| Crystal | Space group | Theory | Remark | Excess enthalpy over a mechanical mixture of Cmcm YbAuIn2 and Cmcm YbAgIn2 [meV atom⁻¹] |
|---|---|---|---|---|
| Yb2AgAuIn4 | Amm2 | AM05 | doubtful: it includes the strain energy of another functional's geometry | 2.845 |